r2SCAN+rVV10 predicts that Bi3La6Sb2Te in C2/m, #12 (remark: metallic, and in good metals electrons carry most of the heat) has a bulk over shear modulus of 1.75, a longitudinal sound speed of 3.72 km/s, a transverse sound speed of 2.12 km/s, a mean sound speed of 2.35 km/s, a Debye temperature of 213 K and a minimum lattice thermal conductivity of 0.41 W/(m K).

r²SCAN predicts that Fe2La2Ge2N in C2/m, #12 (remark: metallic, and in good metals electrons carry most of the heat) has a bulk over shear modulus of 1.90, a longitudinal sound speed of 4.57 km/s, a transverse sound speed of 2.54 km/s, a mean sound speed of 2.83 km/s, a Debye temperature of 315 K and a minimum lattice thermal conductivity of 0.75 W/(m K).

r²SCAN gives Co5Mn2SiB2 in P4/mbm, #127 (remark: metallic, and in good metals electrons carry most of the heat) a bulk over shear modulus of 1.78, a longitudinal sound speed of 7.33 km/s, a transverse sound speed of 4.15 km/s, a mean sound speed of 4.62 km/s, a Debye temperature of 641 K and a minimum lattice thermal conductivity of 1.9 W/(m K).

r2SCAN+rVV10 predicts that MnPSe4 in C2/m (remark: metallic, and in good metals electrons carry most of the heat) has a bulk over shear modulus of 1.71, a longitudinal sound speed of 3.64 km/s, a transverse sound speed of 2.08 km/s, a mean sound speed of 2.31 km/s, a Debye temperature of 249 K and a minimum lattice thermal conductivity of 0.57 W/(m K).

r²SCAN predicts that SrCuScSe3 in Cmcm has a bulk over shear modulus of 2.06, a longitudinal sound speed of 4.20 km/s, a transverse sound speed of 2.28 km/s, a mean sound speed of 2.55 km/s, a Debye temperature of 268 K and a minimum lattice thermal conductivity of 0.61 W/(m K).

r²SCAN gives IrCrSc2O8 in Cmmm, #65 a bulk over shear modulus of 2.25, a longitudinal sound speed of 7.54 km/s, a transverse sound speed of 3.99 km/s, a mean sound speed of 4.46 km/s, a Debye temperature of 595 K and a minimum lattice thermal conductivity of 1.7 W/(m K).

r²SCAN gives In2Pd4MgY in R-3m, #166 (remark: metallic, and in good metals electrons carry most of the heat) a bulk over shear modulus of 3.27, a longitudinal sound speed of 4.27 km/s, a transverse sound speed of 1.99 km/s, a mean sound speed of 2.24 km/s, a Debye temperature of 255 K and a minimum lattice thermal conductivity of 0.67 W/(m K).

r²SCAN predicts that Sc4SnC2Te in P-6m2 (remark: metallic, and in good metals electrons carry most of the heat) has a bulk over shear modulus of 1.59, a longitudinal sound speed of 6.07 km/s, a transverse sound speed of 3.55 km/s, a mean sound speed of 3.94 km/s, a Debye temperature of 445 K and a minimum lattice thermal conductivity of 1.1 W/(m K).

r²SCAN gives α-GaO2H in Pnma, #62 a bulk over shear modulus of 1.70, a longitudinal sound speed of 6.94 km/s, a transverse sound speed of 3.99 km/s, a mean sound speed of 4.43 km/s, a Debye temperature of 654 K and a minimum lattice thermal conductivity of 2.0 W/(m K).

r²SCAN gives AuRuTa2 in I4/mmm, #139 (remark: metallic, and in good metals electrons carry most of the heat) a bulk over shear modulus of 3.70, a longitudinal sound speed of 4.45 km/s, a transverse sound speed of 1.98 km/s, a mean sound speed of 2.24 km/s, a Debye temperature of 263 K and a minimum lattice thermal conductivity of 0.73 W/(m K).

r2SCAN+rVV10 gives cotunnite (PbCl2) in Pnma a bulk over shear modulus of 2.62, a longitudinal sound speed of 2.90 km/s, a transverse sound speed of 1.46 km/s, a mean sound speed of 1.64 km/s, a Debye temperature of 165 K and a minimum lattice thermal conductivity of 0.37 W/(m K). In experiments on it, the longitudinal speed of sound is 2.698 km/s (orthorhombic, 298 K, isotropic Hill average from single-crystal constants, Brillouin scattering elastic constants), the transverse speed of sound is 1.323 km/s (orthorhombic, single crystal, 298 K, isotropic Hill average from single-crystal elastic constants, Brillouin scattering) and the Debye temperature is 148.7 K (orthorhombic, 298 K, from elastic constants, from Hill average velocities, Brillouin scattering elastic constants).

r²SCAN predicts that Ti5S2 in C2/c, #15 (remark: metallic, and in good metals electrons carry most of the heat) has a bulk over shear modulus of 2.39, a longitudinal sound speed of 6.89 km/s, a transverse sound speed of 3.57 km/s, a mean sound speed of 4.00 km/s, a Debye temperature of 480 K and a minimum lattice thermal conductivity of 1.3 W/(m K).

r²SCAN gives CsLiLa2O4 in Cmcm a bulk over shear modulus of 2.23, a longitudinal sound speed of 4.73 km/s, a transverse sound speed of 2.51 km/s, a mean sound speed of 2.80 km/s, a Debye temperature of 320 K and a minimum lattice thermal conductivity of 0.80 W/(m K).

r²SCAN gives Sc3Se3S in I4132, #214 (remark: metallic, and in good metals electrons carry most of the heat) a bulk over shear modulus of 1.44, a longitudinal sound speed of 5.30 km/s, a transverse sound speed of 3.18 km/s, a mean sound speed of 3.52 km/s, a Debye temperature of 374 K and a minimum lattice thermal conductivity of 0.83 W/(m K).

r2SCAN+rVV10 gives C12H14Cl2N2O8 in P-1, #2 a bulk over shear modulus of 2.51, a longitudinal sound speed of 3.88 km/s, a transverse sound speed of 1.98 km/s, a mean sound speed of 2.22 km/s, a Debye temperature of 309 K and a minimum lattice thermal conductivity of 0.95 W/(m K).

r²SCAN predicts that AlGa3Y3 in C2/m, #12 (remark: metallic, and in good metals electrons carry most of the heat) has a bulk over shear modulus of 1.42, a longitudinal sound speed of 5.27 km/s, a transverse sound speed of 3.18 km/s, a mean sound speed of 3.51 km/s, a Debye temperature of 371 K and a minimum lattice thermal conductivity of 0.82 W/(m K).

r²SCAN gives TaScSi2O8 in I-4m2, #119 a bulk over shear modulus of 2.05, a longitudinal sound speed of 8.49 km/s, a transverse sound speed of 4.61 km/s, a mean sound speed of 5.15 km/s, a Debye temperature of 703 K and a minimum lattice thermal conductivity of 2.1 W/(m K).

r²SCAN predicts that AlIrSi in Pmn21, #31 (remark: metallic, and in good metals electrons carry most of the heat) has a bulk over shear modulus of 2.24, a longitudinal sound speed of 5.80 km/s, a transverse sound speed of 3.07 km/s, a mean sound speed of 3.43 km/s, a Debye temperature of 421 K and a minimum lattice thermal conductivity of 1.1 W/(m K).

r²SCAN predicts that MoCaN2 in P63/mmc, #194 has a bulk over shear modulus of 1.45, a longitudinal sound speed of 8.62 km/s, a transverse sound speed of 5.17 km/s, a mean sound speed of 5.72 km/s, a Debye temperature of 761 K and a minimum lattice thermal conductivity of 2.1 W/(m K).

r²SCAN gives NiIr4 in I4/m (remark: metallic, and in good metals electrons carry most of the heat) a bulk over shear modulus of 1.81, a longitudinal sound speed of 5.38 km/s, a transverse sound speed of 3.03 km/s, a mean sound speed of 3.38 km/s, a Debye temperature of 421 K and a minimum lattice thermal conductivity of 1.1 W/(m K).

r²SCAN predicts that AuYSrS3 in Cmcm, #63 has a bulk over shear modulus of 3.43, a longitudinal sound speed of 3.82 km/s, a transverse sound speed of 1.75 km/s, a mean sound speed of 1.97 km/s, a Debye temperature of 207 K and a minimum lattice thermal conductivity of 0.51 W/(m K).

r²SCAN gives SmNi9In2 in P4/mbm (remark: metallic, and in good metals electrons carry most of the heat) a bulk over shear modulus of 2.25, a longitudinal sound speed of 5.14 km/s, a transverse sound speed of 2.72 km/s, a mean sound speed of 3.04 km/s, a Debye temperature of 380 K and a minimum lattice thermal conductivity of 1.0 W/(m K).

r²SCAN predicts that Ba2SmCu3O6 in P4/mmm has a bulk over shear modulus of 2.24, a longitudinal sound speed of 5.03 km/s, a transverse sound speed of 2.66 km/s, a mean sound speed of 2.97 km/s, a Debye temperature of 360 K and a minimum lattice thermal conductivity of 0.95 W/(m K).

r²SCAN predicts that Ag6F5 in C2/m, #12 (remark: metallic, and in good metals electrons carry most of the heat) has a bulk over shear modulus of 5.07, a longitudinal sound speed of 3.56 km/s, a transverse sound speed of 1.40 km/s, a mean sound speed of 1.59 km/s, a Debye temperature of 195 K and a minimum lattice thermal conductivity of 0.60 W/(m K).